Computed values

r2SCAN+rVV10 gives As2S3 (Pnma) a mean Bader charge (As) of 0.91 e and a mean Bader charge (S) of -0.60 e.
r2SCAN+rVV10 predicts that monoclinic Bi1 Ga1 In1 (P21/m) has a mean Bader charge (In) of 0.22 e, a mean Bader charge (Ga) of 0.01 e and a mean Bader charge (Bi) of -0.22 e.
r2SCAN+rVV10 gives orthorhombic Au1 Cs1 Te3 Th1 (Cmcm) a mean Bader charge (Cs) of 0.77 e, a mean Bader charge (Au) of -0.41 e, a mean Bader charge (Th) of 2.05 e and a mean Bader charge (Te) of -0.81 e.
r2SCAN meta-GGA predicts that hexagonal Mn1 Si3 Ti2 (P63/mmc) has a mean Bader charge (Ti) of 1.22 e, a mean Bader charge (Mn) of -0.39 e and a mean Bader charge (Si) of -0.68 e.
r2SCAN+rVV10 predicts that tetragonal Bi5 La9 O5 (P4/n) has a mean Bader charge (La) of 1.71 e, a mean Bader charge (Bi) of -1.69 e and a mean Bader charge (O) of -1.40 e.
r2SCAN meta-GGA gives tetragonal In3 La12 Mg1 (P4/mmm) a mean Bader charge (La) of 0.48 e, a mean Bader charge (Mg) of -0.61 e and a mean Bader charge (In) of -1.72 e.
r2SCAN meta-GGA predicts that tetragonal Au1 Cu1 In2 Pd2 Zr2 (P-4m2) has a mean Bader charge (Zr) of 1.65 e, a mean Bader charge (Pd) of -1.05 e, a mean Bader charge (Cu) of -0.56 e, a mean Bader charge (Au) of -1.15 e and a mean Bader charge (In) of 0.25 e.
r2SCAN+rVV10 gives orthorhombic La2 O1 Se2 (Pnma) a mean Bader charge (La) of 1.95 e, a mean Bader charge (O) of -1.35 e and a mean Bader charge (Se) of -1.28 e.
r2SCAN+U gives orthorhombic Co1 F6 Na1 Rb2 (Immm) a mean Bader charge (Rb) of 0.91 e, a mean Bader charge (Na) of 0.91 e, a mean Bader charge (Co) of 1.98 e and a mean Bader charge (F) of -0.78 e.
r2SCAN meta-GGA predicts that monoclinic Ag2 Ga2 Mg1 Zn1 (P21/m) has a mean Bader charge (Mg) of 1.55 e, a mean Bader charge (Ag) of -0.68 e, a mean Bader charge (Zn) of -0.10 e and a mean Bader charge (Ga) of -0.05 e.
r2SCAN meta-GGA gives monoclinic Nb1 Ru2 Si2 Zr1 (Pm) a mean Bader charge (Zr) of 1.65 e, a mean Bader charge (Nb) of 1.22 e, a mean Bader charge (Ru) of -0.91 e and a mean Bader charge (Si) of -0.53 e.
r2SCAN+U gives rhombohedral Cs2 F12 Ni3 Pd1 (R-3m) a mean Bader charge (Cs) of 0.95 e, a mean Bader charge (Ni) of 1.53 e, a mean Bader charge (Pd) of 1.86 e and a mean Bader charge (F) of -0.69 e.
r2SCAN+rVV10 gives rhombohedral Br3 Cl3 Nb1 Rb1 (R3m) a mean Bader charge (Rb) of 0.88 e, a mean Bader charge (Nb) of 2.33 e, a mean Bader charge (Br) of -0.50 e and a mean Bader charge (Cl) of -0.57 e.
r2SCAN meta-GGA predicts that tetragonal Ge2 Pd2 Sm1 (I4/mmm) has a mean Bader charge (Sm) of 1.65 e, a mean Bader charge (Pd) of -0.61 e and a mean Bader charge (Ge) of -0.22 e.
r2SCAN meta-GGA predicts that trigonal Ti1 Zn8 Zr3 (P3m1) has a mean Bader charge (Zr) of 1.16 e, a mean Bader charge (Ti) of 0.99 e and a mean Bader charge (Zn) of -0.56 e.
r2SCAN+U gives cubic Ba2 Ni1 O6 Re1 (Fm-3m) a mean Bader charge (Ba) of 1.60 e, a mean Bader charge (Ni) of 1.39 e, a mean Bader charge (Re) of 2.77 e and a mean Bader charge (O) of -1.23 e.
r2SCAN+U gives monoclinic Co1 O3 Sr1 (C2/c) a mean Bader charge (Sr) of 1.67 e, a mean Bader charge (Co) of 1.60 e and a mean Bader charge (O) of -1.09 e.
r2SCAN meta-GGA gives tetragonal Co1 Sc2 (I4/mcm) a mean Bader charge (Sc) of 1.19 e and a mean Bader charge (Co) of -2.38 e.
r2SCAN+rVV10 predicts that monoclinic I8 Sr3 Tl2 (C2/m) has a mean Bader charge (Tl) of 0.65 e, a mean Bader charge (Sr) of 1.54 e and a mean Bader charge (I) of -0.74 e.
r2SCAN meta-GGA gives orthorhombic Ga6 Hf1 Ni6 (Immm) a mean Bader charge (Hf) of 1.64 e, a mean Bader charge (Ni) of -0.38 e and a mean Bader charge (Ga) of 0.10 e.
r2SCAN+rVV10 gives monoclinic Cl12 Li2 Sn5 (C2/m) a mean Bader charge (Li) of 0.91 e, a mean Bader charge (Sn) of 1.36 e and a mean Bader charge (Cl) of -0.72 e.
r2SCAN meta-GGA gives tetragonal Au5 Cu1 Mn1 (P4/mmm) a mean Bader charge (Mn) of 1.11 e, a mean Bader charge (Cu) of 0.36 e and a mean Bader charge (Au) of -0.29 e.
r2SCAN meta-GGA predicts that monoclinic C2 Hg1 La2 (C2/c) has a mean Bader charge (La) of 1.59 e, a mean Bader charge (Hg) of -0.95 e and a mean Bader charge (C) of -1.11 e.
r2SCAN+rVV10 gives triclinic C13H14Cl2SiZr (P-1) a mean Bader charge (Zr) of 2.18 e, a mean Bader charge (Si) of 2.89 e, a mean Bader charge (C) of -0.36 e, a mean Bader charge (H) of 0.07 e and a mean Bader charge (Cl) of -0.68 e.
r2SCAN meta-GGA predicts that rhombohedral B2 Nb1 O6 Yb1 (R-3) has a mean Bader charge (Yb) of 1.94 e, a mean Bader charge (Nb) of 2.40 e, a mean Bader charge (B) of 2.41 e and a mean Bader charge (O) of -1.53 e.
r2SCAN meta-GGA predicts that cubic ZrOS has a mean Bader charge (Zr) of 2.47 e, a mean Bader charge (O) of -1.30 e and a mean Bader charge (S) of -1.17 e.
r2SCAN meta-GGA gives cubic Ho4 In1 Ir1 (F-43m) a mean Bader charge (Ho) of 1.06 e, a mean Bader charge (Ir) of -2.70 e and a mean Bader charge (In) of -1.53 e.
r2SCAN meta-GGA predicts that tetragonal As2 Eu1 Ni2 (I4/mmm) has a mean Bader charge (Eu) of 1.38 e, a mean Bader charge (Ni) of -0.04 e and a mean Bader charge (As) of -0.65 e.
r2SCAN meta-GGA predicts that La2CoAuC (P4/mmm) has a mean Bader charge (La) of 1.54 e, a mean Bader charge (Co) of -0.12 e, a mean Bader charge (Au) of -1.40 e and a mean Bader charge (C) of -1.56 e.
r2SCAN+rVV10 gives BaPd2Te4 (P21/m) a mean Bader charge (Ba) of 1.44 e, a mean Bader charge (Pd) of -0.16 e and a mean Bader charge (Te) of -0.28 e.
r2SCAN meta-GGA predicts that rhombohedral Al9 Rh8 Ti13 (R3m) has a mean Bader charge (Ti) of 1.23 e, a mean Bader charge (Rh) of -3.35 e and a mean Bader charge (Al) of 1.21 e.
r2SCAN meta-GGA predicts that tetragonal O1 P4 Sc5 (I4) has a mean Bader charge (Sc) of 1.72 e, a mean Bader charge (P) of -1.78 e and a mean Bader charge (O) of -1.46 e.